DFT results

1. zirconium diselenide (ZrSe₂) (No. 14): MACE-MPA-0 (machine-learned potential) volume of the unit cell (Z = 4) 281.8 Å³
2. AlHf₂B₆ (No. 191): r²SCAN unit cell volume 84.88 Å³, number of formula units Z 1
3. SnPtSe (No. 29): GGA-PBEsol cell volume V (Z = 4) 246.5 Å³, volume per atom 20.54 Å³
4. SnCdI₃Br (No. 8): LDA volume of the unit cell 409.0 Å³, number of atoms in the cell 12
5. Pb₃Sr (No. 166): r²SCAN unit cell volume (hexagonal axes, Z = 6) 892.8 Å³
6. Ba4AgIn (P4/mmm): GGA-PBEsol volume of the unit cell (Z = 1) 255.5 Å³, volume per atom 42.59 Å³
7. PbSiBi₂ (No. 160): r²SCAN+rVV10 volume of the conventional unit cell (hexagonal axes) 410.1 Å³, number of atoms in the cell 12
8. Cd₄AuZr (No. 191): PET-OMAD-S (machine-learned potential) unit cell volume 118.1 Å³, number of atoms in the cell 6
9. Ag₃GdSi₂ (No. 74): PBE+U unit-cell volume 461.0 Å³, number of formula units Z 4
10. CoCaF₆ (No. 166): r²SCAN volume of the unit cell (hexagonal axes, 24 atoms) 280.4 Å³
11. Na₂Y₂P₂O₁₂S (No. 9): r²SCAN unit-cell volume 1108 Å³, number of formula units Z 4
12. Fe₄U₃Ge₄ (No. 71): r²SCAN cell volume V 388.7 Å³, number of atoms in the cell 22
13. Ni4SiGe3 (Pm): PET-OMAD-S (machine-learned potential) unit cell volume 102.2 Å³, number of formula units Z 1
14. SnAl₂Se (No. 122): LDA conventional cell volume 413.5 Å³, number of formula units Z 4
15. AuGaO2 (R-3m): r²SCAN conventional cell volume (hexagonal axes) 144.4 Å³, number of formula units Z 3, volume per atom 12.03 Å³
16. Sn₄CdSe₅ (No. 87): PET-MAD-S 1.6 (machine-learned potential) cell volume V 532.2 Å³, number of atoms in the cell 20, volume per atom 26.61 Å³